Computed values

We ran r2SCAN+rVV10 on Sn3S4 in R-3m, rhombohedral and found that its relaxation strain of the exfoliated layer is -0.3 %, its interlayer d-spacing of the bulk is 12.39 Å and its shortest distance between atoms in adjacent layers is 3.64 Å. We ran DFT-PBEsol on Cu2GaAlSe4 in I-4, tetragonal and found that its lowest zone-center optical phonon frequency (negative if imaginary) is 62.40 1/cm. We ran DFT-r2SCAN on LuBi3O6 in R-3, rhombohedral and found that its centre of the most intense infrared absorption band is 261 1/cm, its maximum IR mode intensity is 2649 km/mol, its sum of IR intensities is 9695 km/mol and its frequency of the highest polar LO mode is 621 1/cm. When NbVRu3Pb2 in R3m, rhombohedral is calculated with PET-OMAD-S (machine-learned potential) (remark: without LO-TO splitting), the highest-frequency Γ mode without LO–TO splitting is 233 1/cm. We ran DFT-HSE06 on Ca incorporated on the Hf sublattice next to Al incorporated on the Hf sublattice (Ca_Hf–Al_Hf) in monoclinic HfO2 in P2_1/c, monoclinic (remark: the host may rearrange around Al_Hf–Ca_Hf(-1)) and found that its (−/3−) transition level above the valence band is 1.90 eV and its (−/3−) transition level below the conduction band is 3.78 eV. We ran DFT-PBEsol on stannite Cu2HgSnTe4 (shear strain of +0.75% between the [110] and [001] directions) and found that its lowest zone-center optical phonon frequency (negative if imaginary) is 36.18 1/cm. When MgCdS2 in Pm, monoclinic is calculated with DFT-PBEsol, the E_form is -0.9 eV per atom. When Sr4Cu3Mn2O4S4 in Ibam, orthorhombic is calculated with DFT-r2SCAN (remark: metallic, and in good metals electrons carry most of the heat), the B/G is 1.67, the longitudinal sound velocity is 5.72 km/s, the shear-wave speed cs is 3.30 km/s, the mean acoustic wave velocity is 3.66 km/s, the characteristic Debye temperature Θ is 432 K and the minimal lattice thermal conductivity (k_min) is 1.1 W/(m K).